| compound | symmetry | method | calculated direct band gap [eV] |
|---|---|---|---|
| KYS₂ | R3̄m, no. 166 | PW91 | 2.971 |